Computed values

With r²SCAN, we obtain for Nb2Co3Pt2 (space group C2/m) a distance to the convex hull of 88 meV per atom, an atomization energy per atom of 5.80 eV/atom, a Fermi-level density of states of 0.65 per eV per atom, a band-structure Sommerfeld coefficient γ_band of 10.64 mJ/(mol K²), a crystallographic density D_x of 12.83 g/cm3 and a formation enthalpy with spin-orbit coupling of -0.315 eV/atom. Calculations on La2CoAlO6 (lanthanum cobalt aluminum oxide) (space group R-3) with r²SCAN+U yield an entropy of lattice vibrations at 50 K of 10 J/(mol K), an entropy of lattice vibrations at 100 K of 43 J/(mol K), an entropy of lattice vibrations at 200 K of 120 J/(mol K), an entropy of lattice vibrations at 298 K of 188 J/(mol K), an entropy of lattice vibrations at 600 K of 338 J/(mol K) and an entropy of lattice vibrations at 1000 K of 459 J/(mol K). Calculations on Y6Mg23C (space group Fm-3m) with r²SCAN yield a distance to the convex hull of 0.0 meV per atom, an atomization energy per atom of 2.51 eV/atom, a Fermi-level density of states of 0.57 per eV per atom, a band-structure Sommerfeld coefficient γ_band of 40.5 mJ/(mol K²) and a crystallographic density D_x of 2.57 g/cm3. With r²SCAN, we obtain for Ag3Au5 (space group P-1) a distance to the convex hull of 13 meV per atom, an atomization energy per atom of 3.27 eV/atom, a Fermi-level density of states of 0.26 per eV per atom, a band-structure Sommerfeld coefficient γ_band of 4.88 mJ/(mol K²), a crystallographic density D_x of 15.55 g/cm3 and a formation enthalpy with spin-orbit coupling of -0.053 eV/atom.